HSE06 hybrid DFT predicts that Ga4BNP4 (Cm) has a nearest-neighbor distance averaged over Ga atoms of 2.178 Å.